r²SCAN run on NbRuPdPt (Pmmm, no. 47) finished: mean imaginary part of the interband dielectric function from 800 to 2500 nm = 45
r²SCAN run on TbReB₄ (Pbam, no. 55) finished: mean imaginary part of the interband dielectric function from 800 to 2500 nm = 21
r²SCAN run on Hf4AlP (P4/mcc) finished: mean imaginary part of the interband dielectric function from 800 to 2500 nm = 33
r²SCAN run on Zr2Al3 (Fdd2) finished: mean imaginary part of the interband dielectric function from 800 to 2500 nm = 27
r²SCAN run on LaRh₆Ge₃Sb (P6̄m2, no. 187) finished: mean imaginary part of the interband dielectric function from 800 to 2500 nm = 31
r²SCAN run on ZrTi₂Ga₄ (I4/mmm, no. 139) finished: mean imaginary part of the interband dielectric function from 800 to 2500 nm = 22
r²SCAN run on LaNiRh2B (P4/mmm) finished: mean imaginary part of the interband dielectric function from 800 to 2500 nm = 18
r²SCAN run on V₂CrFe (P4/mmm, no. 123) finished: mean imaginary part of the interband dielectric function from 800 to 2500 nm = 32
r²SCAN run on PtCu8Au2 (Immm) finished: mean imaginary part of the interband dielectric function from 800 to 2500 nm = 30
r²SCAN run on NiPdCu₂ (P4/mmm, no. 123) finished: mean imaginary part of the interband dielectric function from 800 to 2500 nm = 44
r²SCAN run on ScZrRuGa (P4mm, no. 99) finished: mean imaginary part of the interband dielectric function from 800 to 2500 nm = 30
r²SCAN run on Au2GeP2 (C2/m) finished: mean imaginary part of the interband dielectric function from 800 to 2500 nm = 17
r2SCAN+rVV10 run on HgBiAs (R3m, no. 160) finished: mean imaginary part of the interband dielectric function from 800 to 2500 nm = 10
r²SCAN run on TiNbGa₆ (P4/mmm, no. 123) finished: mean imaginary part of the interband dielectric function from 800 to 2500 nm = 21
r²SCAN run on Ti₂TaBi (P4/mmm, no. 123) finished: mean imaginary part of the interband dielectric function from 800 to 2500 nm = 32
r²SCAN run on Sc₂Al₃Ge (R3̄m, no. 166) finished: mean imaginary part of the interband dielectric function from 800 to 2500 nm = 37